First-principles data

According to LDA, Nb2 O5 [P2/m, #10] has a volume of the unit cell (7 atoms) of 94.83 Å³. At the PET-MAD-S 1.6 (machine-learned potential) level, Cd2 Cs1 K1 P2 [P-3m1, #164] shows a volume of the unit cell of 180.9 Å³ and a number of formula units Z of 1.